Computed values

Formula  Symmetry  Method  Result
TiMn2Al5  I4/mmm  DFT-r2SCAN  conventional cell volume (Z = 2) 232.5 Å³; volume per atom 14.53 Å³
L12 yttrium trialuminide  #221  DFT-r2SCAN  conventional cell volume 76.44 Å³; number of formula units Z 1
KBaP  #216  PET-MAD-S 1.6+D3(BJ) (machine-learned potential)  conventional cell volume 432.5 Å³; number of formula units Z 4
Ba5Fe8Co2As10  #87  DFT-r2SCAN  conventional cell volume 1065 Å³; number of atoms in the cell 50
VIr2TaO8  Cmm2  DFT-r2SCAN  conventional cell volume (Z = 2) 259.6 Å³
Ir3Al  #221  AM05  conventional cell volume (Z = 1) 55.52 Å³
LaSn3Si3  #2  DFT-r2SCAN  conventional cell volume 1708 Å³; number of formula units Z 10
CaScAuZn  #99  DFT-r2SCAN  conventional cell volume (Z = 1) 85.12 Å³
CaCuO2  #65  DFT-r2SCAN  conventional cell volume (Z = 2) 93.02 Å³; volume per atom 11.63 Å³
AgAuGa2Te4  I-4  r2SCAN+rVV10  conventional cell volume 477.1 Å³; number of formula units Z 2
Ta3Pb  #121  DFT-HSE06  conventional cell volume 637.3 Å³; number of atoms in the cell 32
InGa3Al2P6  #8  r2SCAN+SOC  conventional cell volume 509.1 Å³; number of formula units Z 2; volume per atom 21.21 Å³